First-principles data

monoclinic Ta2NbPd8 in No. 12 | r²SCAN | reflectance dip wavelength: 450 nm | reflectance at the local minimum of the reflection spectrum: 53 %
tetragonal GdLuV2O8 in No. 119 | r²SCAN shifted to the HSE06 gap | optical absorption edge at 1 μm⁻¹ (direct transitions only): 4.75 eV | theoretical E_onset − Eg: 0.28 eV | optical absorption edge at 10 μm⁻¹ (direct transitions only): 5.19 eV | direct optical absorption coefficient α at λ = 589 nm: 0.00 per μm | ideal solar cell efficiency η (thickness L = 0.5 μm, direct absorption): 0.0 %
tetragonal K2ZnCl2F2 in No. 139 | r²SCAN shifted to the HSE06 gap | long-wavelength index of refraction: 1.60 | optical dielectric constant: 2.56 | real part of the complex refractive index at 589 nm: 1.61 | long-wavelength Δn: 0.055 | 589 nm birefringence: 0.060 | Abbe number: 57
rhombohedral Rh4Sb4SeS3 in No. 146 | HSE03 | theoretical band-gap energy: 1.28 eV